Simulation summary

CuGe2P3 [Imm2, orthorhombic] was studied in GGA-PBEsol, where its volume of the conventional unit cell equals 227.9 Å³ and its number of formula units Z equals 2.
AlBe2CuSe4 [I-42m, tetragonal] was studied in r2SCAN meta-GGA, where its volume of the conventional unit cell equals 309.8 Å³, its number of formula units Z equals 2 and its volume per atom equals 19.36 Å³.
Within GGA-PBEsol, HgIn4P4S [R3m, rhombohedral] is found to have a volume of the conventional unit cell (hexagonal axes) of 761.6 Å³ and a number of formula units Z of 3.
Within r2SCAN+rVV10, Br3La6Os2Pt [C2/m, monoclinic] is found to have a volume of the conventional unit cell of 707.3 Å³ and a number of atoms in the cell of 24.